{"formula": "Ti2Cu2In", "sg": "P4/mbm", "xc": "r²SCAN", "density [g/cm³]": 7.19, "cohesive energy [eV/atom]": 4.10, "states at Fermi level [per eV per atom]": 0.25}
{"formula": "GeTeSe", "sg": "I212121", "xc": "r2SCAN+rVV10", "density [g/cm³]": 5.03, "energy above competing phases [meV/atom]": 21, "cohesive energy [eV/atom]": 3.24, "experiment": "GeTeSe (α): density = 5.6 g/cm³"}